First-principles data

Task: estimate the DFT-PBE result for Au4BaCa3 (space group P2/c, no. 13).
Answer: total spin moment per formula unit 0.00 μB

Task: estimate the hybrid DFT (HSE06) result for MgCoIrSn (space group F-43m) (remark: other calculations of this phase find no net moment).
Answer: total spin moment per formula unit 1.47 μB

Task: estimate the DFT (r2SCAN) result for F6LiMnRb (space group Imma, no. 74) (remark: another spin order may be lower).
Answer: total spin moment per formula unit 3.00 μB

Q: What does DFT (r2SCAN) give for CoCu7 (space group Fm-3m) (remark: not the ground state)?
A: The total spin moment per formula unit is 1.80 μB.

Q: What does HSEsol give for BCr (space group Cmcm, no. 63) (remark: in its own antiferromagnetic order)?
A: The total spin moment per formula unit is 0.00 μB.

Task: estimate the r²SCAN+U result for O6Sr2TaV (space group I4/m, no. 87).
Answer: total spin moment per formula unit 0.00 μB

Q: What does r²SCAN+rVV10 give for YCl3 (space group C2/m)?
A: The total spin moment per formula unit is 0.00 μB.

Q: What does DFT (r2SCAN) give for Mn3Fe3SiP2 (space group P-6)?
A: The total spin moment per formula unit is 13.52 μB.

Task: estimate the DFT (LDA) result for Co4Ir3 (space group P-1, no. 2).
Answer: total spin moment per formula unit 3.46 μB

Q: What does hybrid DFT (HSE06) give for HgI12Mg2Sn3 (space group P-1, no. 2)?
A: The total spin moment per formula unit is 0.00 μB.

Task: estimate the r²SCAN+rVV10 result for Al4As4CdSe (space group Cm, no. 8).
Answer: total spin moment per formula unit 0.00 μB

Task: estimate the DFT (r2SCAN) result for LiSr2RuO6 (space group I4/m).
Answer: total spin moment per formula unit 1.00 μB

Task: estimate the DFT (r2SCAN) result for Fe7Co (space group P2/m).
Answer: total spin moment per formula unit 20.23 μB

Task: estimate the DFT-PBEsol result for CrPd2Ag (space group P4/mmm) (remark: other calculations of this phase find no net moment).
Answer: total spin moment per formula unit 3.41 μB

Q: What does r²SCAN+D4 give for Cl2Zr (space group P2/m, no. 10)?
A: The total spin moment per formula unit is 0.00 μB.

Task: estimate the DFT-PBE result for B4LuTa4 (space group Immm, no. 71).
Answer: total spin moment per formula unit 0.00 μB

Task: estimate the DFT-PBEsol result for Nb5PbTi2Zr2 (space group P4/mmm, no. 123).
Answer: total spin moment per formula unit 0.00 μB

Task: estimate the optB88-vdW result for Ag6IrPdRu (space group Imm2, no. 44) (remark: another spin order may be lower).
Answer: total spin moment per formula unit 2.28 μB

Task: estimate the r²SCAN+rVV10 result for As4CoNi3Sc (space group Pm, no. 6).
Answer: total spin moment per formula unit 0.00 μB

Q: What does r²SCAN+U give for FeNaO2 (space group I-42d, no. 122)?
A: The total spin moment per formula unit is 0.00 μB.

Task: estimate the rev-vdW-DF2 result for FeNdO3 perovskite (remark: in its own antiferromagnetic order; 4f moments left out).
Answer: total spin moment per formula unit 0.00 μB

Task: estimate the DFT (r2SCAN) result for CoIrZn (space group I4mm).
Answer: total spin moment per formula unit 2.39 μB

Task: estimate the vdW-DF-cx result for Cu3O5Sr2 (space group Immm, no. 71).
Answer: total spin moment per formula unit 0.00 μB

Q: What does DFT (r2SCAN) give for O3SrZr (space group P21/c, no. 14)?
A: The total spin moment per formula unit is 0.00 μB.